DFT results

L12 Cu3Ag by optB88-vdW → volume of the unit cell (4 atoms) 55.34 Å³
LaC2 (C2/c) by DFT-PBEsol → volume of the unit cell 199.0 Å³, number of atoms in the cell 12, volume per atom 16.58 Å³